Computed values

According to r2SCAN+rVV10, CaY2Te4 (P2/m) (at 300 K) has a lattice thermal conductivity of 3.7 W/(m·K), a monoisotopic lattice thermal conductivity of 3.7 W/(m·K), a polycrystalline lattice thermal conductivity (100 nm grain size) of 2.6 W/(m·K), a thermal diffusivity due to phonons of 3.1 mm²/s, an isochoric volumetric heat capacity of 1.18 MJ/(m³ K) and a specific-heat-weighted anharmonic phonon linewidth in percent of frequency of 1.2.
According to r2SCAN+rVV10, Ba2NiZrS5 (Cmc21, No. 36) (at 600 K) has a lattice thermal conductivity of 1.0 W/(m·K), a monoisotopic lattice thermal conductivity of 1.0 W/(m·K), a polycrystalline lattice thermal conductivity (100 nm grain size) of 0.88 W/(m·K), a thermal diffusivity due to phonons of 0.60 mm²/s, an isochoric volumetric heat capacity of 1.66 MJ/(m³ K) and a specific-heat-weighted anharmonic phonon linewidth in percent of frequency of 6.6.
At the r²SCAN level, LiPdAlF6 (P-31c, No. 163) (at 300 K) shows a lattice thermal conductivity of 6.4 W/(m·K), a monoisotopic lattice thermal conductivity of 6.4 W/(m·K), a polycrystalline lattice thermal conductivity (100 nm grain size) of 4.5 W/(m·K), a thermal diffusivity due to phonons of 2.1 mm²/s, an isochoric volumetric heat capacity of 3.04 MJ/(m³ K) and a specific-heat-weighted anharmonic phonon linewidth in percent of frequency of 3.0.
According to r2SCAN+U, CoTi4(PO4)6 (R-3, No. 148) (at 300 K) has a phonon thermal conductivity along the a axis of 2.8 W/(m·K), a κ_lat (b axis) of 2.8 W/(m·K) and a lattice thermal conductivity κl in the c direction of 2.3 W/(m·K).
At the r2SCAN+rVV10 level, Sr4TeS3 (R-3m, No. 166) (at 300 K) shows a lattice thermal conductivity of 5.0 W/(m·K), a monoisotopic lattice thermal conductivity of 5.0 W/(m·K), a polycrystalline lattice thermal conductivity (100 nm grain size) of 3.3 W/(m·K), a thermal diffusivity due to phonons of 3.7 mm²/s, an isochoric volumetric heat capacity of 1.34 MJ/(m³ K) and a specific-heat-weighted anharmonic phonon linewidth in percent of frequency of 1.2.
According to r²SCAN, Ba4Hf3O10 (I4/mmm, No. 139) (at 600 K) has a phonon thermal conductivity along the a axis of 2.8 W/(m·K), a κ_lat (b axis) of 2.8 W/(m·K) and a lattice thermal conductivity κl in the c direction of 1.7 W/(m·K).
According to r2SCAN+rVV10, Ga4Sb3As (P-43m, No. 215) (at 300 K) has a lattice thermal conductivity of 26 W/(m·K), a monoisotopic lattice thermal conductivity of 26 W/(m·K), a polycrystalline lattice thermal conductivity (100 nm grain size) of 9.1 W/(m·K), a thermal diffusivity due to phonons of 18 mm²/s, an isochoric volumetric heat capacity of 1.46 MJ/(m³ K) and a specific-heat-weighted anharmonic phonon linewidth in percent of frequency of 0.55. Experimentally, GaAs0.25Sb0.75 (alloy, F-43m) has a thermal conductivity of 0.058 W/(cm K) (ceramic, 300 K, total, hot pressed).
At the r2SCAN+U level, zinc manganese oxide (I41/amd, No. 141) (at 600 K) shows a lattice thermal conductivity of 9.0 W/(m·K), a monoisotopic lattice thermal conductivity of 9.1 W/(m·K), a polycrystalline lattice thermal conductivity (100 nm grain size) of 5.9 W/(m·K), a thermal diffusivity due to phonons of 2.5 mm²/s, an isochoric volumetric heat capacity of 3.55 MJ/(m³ K) and a specific-heat-weighted anharmonic phonon linewidth in percent of frequency of 3.1.
At the r2SCAN+U level, MgFeRhO4 (P4122, No. 91) (at 600 K) shows a phonon thermal conductivity along the a axis of 14 W/(m·K), a κ_lat (b axis) of 14 W/(m·K) and a lattice thermal conductivity κl in the c direction of 15 W/(m·K).
At the r2SCAN+U level, YVF7 (P21/c, No. 14) (at 300 K) shows a lattice thermal conductivity of 2.2 W/(m·K), a monoisotopic lattice thermal conductivity of 2.2 W/(m·K), a polycrystalline lattice thermal conductivity (100 nm grain size) of 1.9 W/(m·K), a thermal diffusivity due to phonons of 0.87 mm²/s, an isochoric volumetric heat capacity of 2.53 MJ/(m³ K) and a specific-heat-weighted anharmonic phonon linewidth in percent of frequency of 3.7.
At the r2SCAN+U level, BiFe2ScO6 (R3) (at 300 K) shows a lattice thermal conductivity of 4.1 W/(m·K), a monoisotopic lattice thermal conductivity of 4.1 W/(m·K), a polycrystalline lattice thermal conductivity (100 nm grain size) of 2.6 W/(m·K), a thermal diffusivity due to phonons of 1.4 mm²/s, an isochoric volumetric heat capacity of 2.86 MJ/(m³ K) and a specific-heat-weighted anharmonic phonon linewidth in percent of frequency of 3.3.
At the r2SCAN+U level, ZrVO4 (C2/m, No. 12) (at 600 K) shows a lattice thermal conductivity of 3.1 W/(m·K), a monoisotopic lattice thermal conductivity of 3.2 W/(m·K), a polycrystalline lattice thermal conductivity (100 nm grain size) of 2.7 W/(m·K), a thermal diffusivity due to phonons of 1.1 mm²/s, an isochoric volumetric heat capacity of 2.89 MJ/(m³ K) and a specific-heat-weighted anharmonic phonon linewidth in percent of frequency of 6.3.
According to r²SCAN, AgAsSeO6 (P312) (at 600 K) has a phonon thermal conductivity along the a axis of 4.1 W/(m·K), a κ_lat (b axis) of 4.1 W/(m·K) and a lattice thermal conductivity κl in the c direction of 0.80 W/(m·K).
At the r2SCAN+rVV10 level, InSbTe2 (R3m, No. 160) (at 300 K) shows a lattice thermal conductivity of 0.64 W/(m·K), a monoisotopic lattice thermal conductivity of 0.64 W/(m·K), a polycrystalline lattice thermal conductivity (100 nm grain size) of 0.57 W/(m·K), a thermal diffusivity due to phonons of 0.51 mm²/s, an isochoric volumetric heat capacity of 1.25 MJ/(m³ K) and a specific-heat-weighted anharmonic phonon linewidth in percent of frequency of 4.7.
At the r²SCAN level, BaPt2S3 (P41212, No. 92) (at 600 K) shows a lattice thermal conductivity of 0.86 W/(m·K), a monoisotopic lattice thermal conductivity of 0.87 W/(m·K), a polycrystalline lattice thermal conductivity (100 nm grain size) of 0.78 W/(m·K), a thermal diffusivity due to phonons of 0.51 mm²/s, an isochoric volumetric heat capacity of 1.68 MJ/(m³ K) and a specific-heat-weighted anharmonic phonon linewidth in percent of frequency of 6.4.
According to r²SCAN, MgCdGe2P4 (I-4) (at 300 K) has a phonon thermal conductivity along the a axis of 14 W/(m·K), a κ_lat (b axis) of 14 W/(m·K) and a lattice thermal conductivity κl in the c direction of 13 W/(m·K).
At the r2SCAN+rVV10 level, BiAlSeCl4 (I-4, No. 82) (at 300 K) shows a phonon thermal conductivity along the a axis of 0.32 W/(m·K), a κ_lat (b axis) of 0.32 W/(m·K) and a lattice thermal conductivity κl in the c direction of 0.27 W/(m·K).
At the r²SCAN level, BeZnGe2As4 (I-42m, No. 121) (at 300 K) shows a phonon thermal conductivity along the a axis of 31 W/(m·K), a κ_lat (b axis) of 31 W/(m·K) and a lattice thermal conductivity κl in the c direction of 24 W/(m·K).
According to r2SCAN+rVV10, Ba2Te3 (P-1, No. 2) (at 300 K) has a phonon thermal conductivity along the a axis of 1.2 W/(m·K), a κ_lat (b axis) of 1.2 W/(m·K) and a lattice thermal conductivity κl in the c direction of 1.0 W/(m·K).
According to r²SCAN, Zn3Ga2Cr12S24 (I-4m2, No. 119) (at 600 K) has a lattice thermal conductivity of 7.5 W/(m·K), a monoisotopic lattice thermal conductivity of 7.6 W/(m·K), a polycrystalline lattice thermal conductivity (100 nm grain size) of 3.9 W/(m·K), a thermal diffusivity due to phonons of 3.4 mm²/s, an isochoric volumetric heat capacity of 2.20 MJ/(m³ K) and a specific-heat-weighted anharmonic phonon linewidth in percent of frequency of 1.3.
At the r²SCAN level, Ca4RuO6 (R-3c) (at 600 K) shows a phonon thermal conductivity along the a axis of 2.3 W/(m·K), a κ_lat (b axis) of 2.3 W/(m·K) and a lattice thermal conductivity κl in the c direction of 3.8 W/(m·K).
At the r²SCAN level, aluminium iodate (P63, No. 173) (at 600 K) shows a lattice thermal conductivity of 1.3 W/(m·K), a monoisotopic lattice thermal conductivity of 1.3 W/(m·K), a polycrystalline lattice thermal conductivity (100 nm grain size) of 1.2 W/(m·K), a thermal diffusivity due to phonons of 0.50 mm²/s, an isochoric volumetric heat capacity of 2.66 MJ/(m³ K) and a specific-heat-weighted anharmonic phonon linewidth in percent of frequency of 4.1.
According to r2SCAN+rVV10, K3Y2ScS6 (C2/m, No. 12) (at 300 K) has a phonon thermal conductivity along the a axis of 5.0 W/(m·K), a κ_lat (b axis) of 4.4 W/(m·K) and a lattice thermal conductivity κl in the c direction of 3.1 W/(m·K).
At the r2SCAN+rVV10 level, scandium sesquitelluride (Fddd, No. 70) (at 600 K) shows a phonon thermal conductivity along the a axis of 1.7 W/(m·K), a κ_lat (b axis) of 1.9 W/(m·K) and a lattice thermal conductivity κl in the c direction of 1.8 W/(m·K).
According to r2SCAN+U, rhombohedral cobalt zirconium hexafluoride (at 300 K) has a phonon thermal conductivity along the a axis of 2.4 W/(m·K), a κ_lat (b axis) of 2.4 W/(m·K) and a lattice thermal conductivity κl in the c direction of 3.2 W/(m·K).
At the r²SCAN level, CaMgSnO4 (Imma) (at 300 K) shows a lattice thermal conductivity of 7.9 W/(m·K), a monoisotopic lattice thermal conductivity of 8.0 W/(m·K), a polycrystalline lattice thermal conductivity (100 nm grain size) of 5.4 W/(m·K), a thermal diffusivity due to phonons of 3.2 mm²/s, an isochoric volumetric heat capacity of 2.46 MJ/(m³ K) and a specific-heat-weighted anharmonic phonon linewidth in percent of frequency of 2.0.
At the r2SCAN+rVV10 level, Ga2SeS (P-3m1, No. 164) (at 300 K) shows a lattice thermal conductivity of 19 W/(m·K), a monoisotopic lattice thermal conductivity of 20 W/(m·K), a polycrystalline lattice thermal conductivity (100 nm grain size) of 9.1 W/(m·K), a thermal diffusivity due to phonons of 12 mm²/s, an isochoric volumetric heat capacity of 1.65 MJ/(m³ K) and a specific-heat-weighted anharmonic phonon linewidth in percent of frequency of 0.60.
At the r²SCAN level, CuTaO3F (P-1, No. 2) (at 600 K) shows a phonon thermal conductivity along the a axis of 4.8 W/(m·K), a κ_lat (b axis) of 2.9 W/(m·K) and a lattice thermal conductivity κl in the c direction of 4.3 W/(m·K).
At the r²SCAN level, Sm3MnAlS7 (P63, No. 173) (at 600 K) shows a lattice thermal conductivity of 1.0 W/(m·K), a monoisotopic lattice thermal conductivity of 1.1 W/(m·K), a polycrystalline lattice thermal conductivity (100 nm grain size) of 0.87 W/(m·K), a thermal diffusivity due to phonons of 0.56 mm²/s, an isochoric volumetric heat capacity of 1.87 MJ/(m³ K) and a specific-heat-weighted anharmonic phonon linewidth in percent of frequency of 5.3.
According to r²SCAN, Ca2NbO3N (Cmc21, No. 36) (at 600 K) has a phonon thermal conductivity along the a axis of 3.6 W/(m·K), a κ_lat (b axis) of 3.9 W/(m·K) and a lattice thermal conductivity κl in the c direction of 4.7 W/(m·K).
At the r²SCAN level, CuCoGeS4 (Imma, No. 74) (at 300 K) shows a phonon thermal conductivity along the a axis of 12 W/(m·K), a κ_lat (b axis) of 11 W/(m·K) and a lattice thermal conductivity κl in the c direction of 13 W/(m·K).
According to r²SCAN, Zn3BeO4 (Pmn21, No. 31) (at 600 K) has a lattice thermal conductivity of 8.1 W/(m·K), a monoisotopic lattice thermal conductivity of 8.3 W/(m·K), a polycrystalline lattice thermal conductivity (100 nm grain size) of 5.2 W/(m·K), a thermal diffusivity due to phonons of 2.2 mm²/s, an isochoric volumetric heat capacity of 3.67 MJ/(m³ K) and a specific-heat-weighted anharmonic phonon linewidth in percent of frequency of 2.3.